DFT results

PBEsol on HSE06 bands + SOC run on tetragonal B2AsSb (No. 115) finished: electron mobility at 300 K (along c) = 478.8 cm²/(V s)